Calculated properties

* Rb₂CdThS₄ (P2/m, No. 10): r2SCAN+rVV10 ΔH_f -1.62 eV atom⁻¹